Nb₃TiP₈ (space group Pm, monoclinic) by DFT-r2SCAN -> conventional cell volume 190.8 Å³, number of atoms in the cell 12
Zn₂PdMg₂Pr (space group Amm2, orthorhombic) by DFT-r2SCAN -> unit cell volume (Z = 2) 238.2 Å³
BaCaTiO4 (space group I4mm) by DFT-r2SCAN -> conventional cell volume 197.7 Å³, number of formula units Z 2
Al₃Rh₂Re (space group P4/mmm, tetragonal) by DFT-PBEsol -> conventional cell volume (Z = 1) 80.53 Å³
KSb₅S₈ (space group Pc, monoclinic) by revPBE (remark: it relaxed far from the starting structure) -> cell volume 2027 Å³, number of atoms in the cell 56
NiRu₂Mo (space group P4/mmm, tetragonal) by r2SCAN+rVV10 -> unit cell volume (Z = 1) 52.49 Å³
Au₃Sc₂Ca (space group P4/mmm, tetragonal) by DFT-HSE06 -> cell volume V (6 atoms) 125.6 Å³, volume per atom 20.94 Å³
GaAlAgLiS₄ (space group I-4, tetragonal) by DFT-HSE06 -> unit cell volume (16 atoms) 332.4 Å³
Ga₂AlSb₃ (space group Imm2, orthorhombic) by MACE-MPA-0+D3(BJ) (machine-learned potential) -> unit cell volume (12 atoms) 345.0 Å³
Li₄NF (space group R-3m, rhombohedral) by DFT-PBEsol -> cell volume (hexagonal axes, Z = 3) 177.5 Å³, volume per atom 9.860 Å³
SnBiBa₃O₄ (space group Aem2, orthorhombic) by DFT-r2SCAN -> volume of the unit cell 3129 Å³, number of atoms in the cell 144
SnHfS₄ (space group Pc, monoclinic) by DFT-PBEsol -> conventional cell volume 238.8 Å³, number of formula units Z 2, volume per atom 19.90 Å³
AgLa₃SiS₇ (space group P6₃, hexagonal) by SCAN -> unit cell volume 551.5 Å³, number of atoms in the cell 24, volume per atom 22.98 Å³
UCr₂Rb₂O₁₀ (space group P-1, triclinic) by DFT-r2SCAN -> unit-cell volume (Z = 4) 1081 Å³
Zr₃MgO₄N₂ (space group P1, triclinic) by DFT-r2SCAN -> unit cell volume 123.7 Å³, number of formula units Z 1, volume per atom 12.37 Å³
SnSc₂S₄ (space group C2/m, monoclinic) by r2SCAN+rVV10 -> conventional cell volume (Z = 2) 321.4 Å³
Hg₂Pb₄Se₅Te (space group P-3m1, trigonal) by DFT-r2SCAN -> unit cell volume 338.4 Å³, number of formula units Z 1
NiNbSi₃ (space group Cmmm, orthorhombic) by DFT-r2SCAN -> unit cell volume 284.7 Å³, number of formula units Z 4
ZnCd₃Te₄ (space group R3m, rhombohedral) by Stillinger-Weber (force field) -> unit-cell volume (hexagonal axes) 778.4 Å³, number of formula units Z 3
Ir₂HfY (space group P4/mmm, tetragonal) by DFT-r2SCAN -> cell volume V (4 atoms) 74.80 Å³, volume per atom 18.70 Å³
In₃GaAs₄ (space group P-3m1, trigonal) by DFT-HSE06 -> unit cell volume 177.0 Å³, number of formula units Z 1
In₂AuCuTe₄ (space group P-42₁m, tetragonal) by r2SCAN+rVV10 -> unit cell volume (16 atoms) 498.7 Å³
ZnGeO₂ (space group P4/nmm, tetragonal) by rev-vdW-DF2 -> unit cell volume (8 atoms) 108.9 Å³
WPbBa₂O₆ (space group C2/m, monoclinic) by HSEsol -> unit cell volume 312.8 Å³, number of formula units Z 2